Computed values

PBEsol predicts that LuSc2N3 (P-3m1) has a volume of the unit cell of 70.69 Å³, a number of formula units Z of 1 and a volume per atom of 11.78 Å³.
r²SCAN+D3(BJ) predicts that Ga₂ClBr₅ (Pm) has a volume of the unit cell of 260.1 Å³ and a number of formula units Z of 1.
PBEsol predicts that MnP-type platinum monosilicide has a volume of the unit cell of 119.1 Å³ and a number of formula units Z of 4.
MACE-MPA-0 (machine-learned potential) gives K2MgSiO4 (F-43m) a volume of the unit cell of 550.4 Å³ and a number of atoms in the cell of 32.
MS2 gives thulium nickel borocarbide (I4/mmm) a volume of the unit cell of 124.9 Å³ and a number of atoms in the cell of 12.
PBEsol gives TiMoP₂ (P6₃/mmc) a volume of the unit cell (8 atoms) of 114.9 Å³.
HISS gives tripotassium vanadate (Imm2) a volume of the unit cell of 314.0 Å³ and a number of formula units Z of 2.
r²SCAN predicts that mercuric telluride (P4₂/mnm) has a volume of the unit cell (8 atoms) of 300.4 Å³.
LDA gives LaTa₂Ge₂ (I4/mmm) a volume of the unit cell (Z = 2) of 198.4 Å³.
r²SCAN+D3(BJ) gives ThOHCl (R-3m) a volume of the unit cell (hexagonal axes) of 402.6 Å³, a number of atoms in the cell of 24 and a volume per atom of 16.77 Å³.
r²SCAN gives Zr₆SiAs₂ (P-62m) a volume of the unit cell of 178.6 Å³, a number of atoms in the cell of 9 and a volume per atom of 19.85 Å³.
r²SCAN+rVV10 predicts that Nb₃Te₄ (P6₃/m) has a volume of the unit cell (14 atoms) of 364.1 Å³.
r²SCAN gives Ti₄CO (I4₁md) a volume of the unit cell of 302.4 Å³, a number of atoms in the cell of 24 and a volume per atom of 12.60 Å³.
PET-OMAD-S+D3(BJ) (machine-learned potential) predicts that BiSb₃Se₂TeS₃ (Cm) has a volume of the unit cell (Z = 2) of 494.0 Å³.
PBEsol predicts that Al₂Ga₂P₂AsSb (Cm) has a volume of the unit cell of 366.0 Å³ and a number of formula units Z of 2.
PBEsol predicts that CaHf2W2S6 (P4/mmm) has a volume of the unit cell (Z = 1) of 208.8 Å³.
WC gives LiPtAl₂ (Fm-3m) a volume of the unit cell of 222.8 Å³ and a number of atoms in the cell of 16.
PBEsol gives CuGa₂AsSeS (C222₁) a volume of the unit cell (24 atoms) of 498.6 Å³.
r²SCAN+rVV10 gives Li₂MgAs₂ (P6₃mc) a volume of the unit cell of 197.2 Å³ and a number of formula units Z of 2.
r²SCAN gives FeCo4Al3 (P4/mmm) a volume of the unit cell of 91.12 Å³ and a number of formula units Z of 1.
SevenNet-l3i5 (machine-learned potential) predicts that MoSbF₆ (R-3) (remark: doubtful: it relaxed to a cell whose proportions differ from the given one's by over 8%) has a volume of the unit cell (hexagonal axes) of 435.1 Å³ and a number of atoms in the cell of 24.
r²SCAN predicts that AgAu₂In (P4/mmm) has a volume of the unit cell (Z = 1) of 73.91 Å³.
r²SCAN predicts that AgRuTaO5 (P2/m) has a volume of the unit cell (16 atoms) of 207.0 Å³.
r²SCAN+rVV10 predicts that potassium fluorohafnate (C2/c) has a volume of the unit cell (36 atoms) of 500.4 Å³.
r²SCAN predicts that ScHfSi (I4/mmm) has a volume of the unit cell (12 atoms) of 226.4 Å³.
PET-MAD-S 1.6+D3(BJ) (machine-learned potential) gives boron subphosphide (R-3m) a volume of the unit cell (hexagonal axes, 42 atoms) of 362.1 Å³ and a volume per atom of 8.620 Å³.
PBE gives AgSe₃ (Im-3m) a volume of the unit cell (8 atoms) of 173.1 Å³.
r²SCAN predicts that AuAl (P2₁3) has a volume of the unit cell of 132.3 Å³ and a number of atoms in the cell of 8.
PBEsol predicts that AuAl₃P₄ (P3m1) has a volume of the unit cell of 164.0 Å³ and a number of atoms in the cell of 8.
PBE+D3(BJ) gives MoNbS4 (P-6m2) a volume of the unit cell (6 atoms) of 107.6 Å³ and a volume per atom of 17.93 Å³.
rVV10 predicts that rutile-type ruthenium oxide has a volume of the unit cell (6 atoms) of 65.11 Å³ and a volume per atom of 10.85 Å³.
r²SCAN predicts that Co₂Al₂Ge (P-3m1) has a volume of the unit cell (Z = 1) of 66.10 Å³ and a volume per atom of 13.22 Å³.